At the r²SCAN level, Ho₆OsO₁₂ in R-3 shows a NN Os–O separation of 1.94 angstrom and a NN Ho–O separation of 2.17 angstrom. According to r2SCAN+rVV10, LaAsSe in P2₁/m has an As–As nearest-neighbor distance of 2.58 angstrom and a NN La–Se separation of 3.01 angstrom. According to r2SCAN+rVV10, P2S7 in P21/c has a NN P–S separation of 1.92 angstrom and a S–S nearest-neighbor distance of 2.05 angstrom. According to r2SCAN+rVV10, Pb₄Te₃I₂ in C2/m has a NN Pb–Te separation of 3.10 angstrom and a NN Pb–I separation of 3.29 angstrom. At the r²SCAN level, Sr₂CaMg₃ in P4/mmm shows a NN Ca–Mg separation of 3.45 angstrom and a NN Sr–Mg separation of 3.62 angstrom. At the r²SCAN level, ThFe₂SiC in Cmcm shows a NN Fe–C separation of 1.89 angstrom, a NN Fe–Si separation of 2.44 angstrom and a NN Th–C separation of 2.65 angstrom. At the r²SCAN level, La₂PdAuZn₄ in Amm2 shows a Zn–Zn nearest-neighbor distance of 2.58 angstrom, a NN Pd–Zn separation of 2.73 angstrom, a NN Au–Zn separation of 2.76 angstrom, a NN La–Pd separation of 2.87 angstrom and a NN La–Au separation of 2.95 angstrom. At the r²SCAN level, Ag₂Zn₃Al₃ in R32 shows a NN Zn–Al separation of 2.51 angstrom and a NN Ag–Al separation of 2.80 angstrom. At the r2SCAN+rVV10 level, C₁₅H₁₁Cl₂NO₄ in P-1 shows a NN H–O separation of 0.98 angstrom, a NN C–H separation of 1.08 angstrom, a NN C–O separation of 1.22 angstrom, a NN O–N separation of 1.23 angstrom, a C–C nearest-neighbor distance of 1.38 angstrom and a NN C–Cl separation of 1.74 angstrom. According to r2SCAN+rVV10, Ba₈N₂S in C2/m has a NN Ba–N separation of 2.46 angstrom and a NN Ba–S separation of 3.12 angstrom. At the r²SCAN level, ScCu8Zn4 in I4/mmm shows a Zn–Zn nearest-neighbor distance of 2.40 angstrom, a Cu–Cu nearest-neighbor distance of 2.44 angstrom, a NN Cu–Zn separation of 2.44 angstrom and a NN Sc–Cu separation of 2.99 angstrom. According to r²SCAN, SrAuAs in P6₃/mmc has a NN Au–As separation of 2.59 angstrom and a NN Sr–Au separation of 3.35 angstrom. At the r2SCAN+rVV10 level, La₃SbTe₂ in C2/c shows a NN La–Sb separation of 3.20 angstrom and a NN La–Te separation of 3.24 angstrom. According to r²SCAN, Sr₅In₂Al₃Sn in P-6m2 has an Al–Al nearest-neighbor distance of 2.76 angstrom, a NN In–Al separation of 2.84 angstrom, a NN Sr–In separation of 3.33 angstrom and a NN Sr–Sn separation of 3.39 angstrom. At the r²SCAN level, Fe₂Rh₆Ir in C2/m shows a NN Fe–Rh separation of 2.63 angstrom and a NN Rh–Ir separation of 2.69 angstrom. At the r2SCAN+rVV10 level, CaSbCl₆ in C2/m shows a NN Sb–Cl separation of 2.51 angstrom and a NN Ca–Cl separation of 2.72 angstrom. At the r²SCAN level, Zn₂InSbO₆ in R3 shows a NN Sb–O separation of 1.98 angstrom, a NN Zn–O separation of 1.98 angstrom and a NN In–O separation of 2.12 angstrom. At the r²SCAN level, Mn₃Au₇ in C2/m shows a NN Mn–Au separation of 2.77 angstrom and an Au–Au nearest-neighbor distance of 2.86 angstrom. At the r2SCAN+U level, K₂MnP₄O₁₂ in Cc shows a NN P–O separation of 1.47 angstrom, a NN Mn–O separation of 2.12 angstrom and a NN K–O separation of 2.63 angstrom. According to r2SCAN+rVV10, CsAlP₂Se₂S₅ in C2 has a NN P–S separation of 2.02 angstrom, a NN P–Se separation of 2.18 angstrom, a NN Al–S separation of 2.43 angstrom and a NN Cs–S separation of 3.54 angstrom. At the r²SCAN level, TaMnIr₂ in P4/mmm shows a NN Mn–Ir separation of 2.72 angstrom and a NN Ta–Ir separation of 2.72 angstrom. According to r²SCAN, NbNi₄Al in C2/m has a NN Nb–Ni separation of 2.51 angstrom, a Ni–Ni nearest-neighbor distance of 2.51 angstrom and a NN Ni–Al separation of 2.52 angstrom. At the r²SCAN level, LaNi₂PtB in Imma shows a NN Ni–B separation of 1.99 angstrom, a NN Pt–B separation of 2.21 angstrom and a NN La–B separation of 3.10 angstrom. At the r²SCAN level, Yb4AmO(BO3)3 in Cm shows a NN B–O separation of 1.37 angstrom, a NN Yb–O separation of 2.23 angstrom and a NN Am–O separation of 2.35 angstrom. At the r²SCAN level, MnAl2H5 in I4mm shows a NN Mn–H separation of 1.53 angstrom and a NN Al–H separation of 2.08 angstrom. According to r²SCAN, Ca₂SeS in P4/nmm has a NN Ca–S separation of 2.82 angstrom and a NN Ca–Se separation of 2.91 angstrom. At the r²SCAN level, Ta₂WZn in P4/mmm shows a NN Ta–W separation of 2.77 angstrom and a NN Ta–Zn separation of 2.78 angstrom. According to r²SCAN, YSc₅N₆ in C2/m has a NN Sc–N separation of 2.21 angstrom and a NN Y–N separation of 2.35 angstrom. At the r²SCAN level, Sc5SiTe4 in I4/m shows a NN Sc–Si separation of 2.60 angstrom and a NN Sc–Te separation of 2.91 angstrom. At the r²SCAN level, Ca₃Pd₂Sn₄ in C2/m shows a NN Pd–Sn separation of 2.63 angstrom, a NN Ca–Pd separation of 3.23 angstrom and a NN Ca–Sn separation of 3.30 angstrom. At the r2SCAN+U+rVV10 level, Fe(NH₃)₂C₂O₄ in C2/c shows a NN N–H separation of 1.02 angstrom, a NN C–O separation of 1.25 angstrom and a NN Fe–N separation of 2.14 angstrom. According to r²SCAN, Ba5PtAg in P21/m has a NN Ba–Pt separation of 3.09 angstrom and a NN Ba–Ag separation of 3.40 angstrom.